First-principles data

Compound  Symmetry  Method  Spectral reflectance R(λ) at 450 nm [%]  Spectral reflectance R(λ) at 550 nm [%]  Spectral reflectance R(λ) at 633 nm [%]  Spectral reflectance R(λ) at 650 nm [%]
Y4BiAs2Se  P2/m  r2SCAN+rVV10  34  32  31  31
W4Mo  I4/m  r²SCAN  52  57  55  55